When tetragonal Y3Ru2Pb in P4/mmm is calculated with HSE12s+SOC, the V/N is 22 Å3/atom.